First-principles data

* Ba2 H1 N1 [R-3m, no. 166], silicon atom occupying a nitrogen lattice site, in the growth that favours it most: r2SCAN with HSE06 band edges formation energy with Fermi level at valence band top (charge 0) 3.75 eV, formation energy with Fermi level at valence band top (charge -1) 5.12 eV
* monoclinic Li3BN2, cerium atom occupying a lithium lattice site, site 4e at 0.25 0.52 0.5, in the growth that favours it most: r2SCAN with HSE06 band edges (remark: further charges may be stable) formation energy with Fermi level at valence band top (charge +3) -3.12 eV, formation energy with Fermi level at valence band top (charge +2) -2.49 eV, formation energy with Fermi level at valence band top (charge +1) 0.68 eV, formation energy with Fermi level at valence band top (charge 0) 4.15 eV, formation energy with Fermi level at valence band top (charge -1) 8.27 eV, formation energy with Fermi level at valence band top (charge -2) 12.31 eV
* N2 S3 Y4 [Pnnm, no. 58], interstitial hydrogen atom, in the growth that favours it most: r2SCAN with HSE06 band edges formation energy with Fermi level at valence band top (charge +1) -1.04 eV, formation energy with Fermi level at valence band top (charge -1) 2.78 eV
* In3 O8 P2 [I-43d, no. 220], oxygen monovacancy, site 48e at 0.04 0.38 0.13, in the growth that favours it most: r2SCAN with HSE06 band edges (remark: further charges may be stable; From another starting structure this defect rearranged the whole cell, so a lower form exists, its energies are upper limits, and its levels may be wrong) formation energy with Fermi level at valence band top (charge 0) 1.11 eV